Calculated properties

Calculations on AlCFe2Y (space group Cmcm) with r2SCAN meta-GGA yield a cell volume V of 287.0 Å³, a number of formula units Z of 4 and a volume per atom of 14.35 Å³.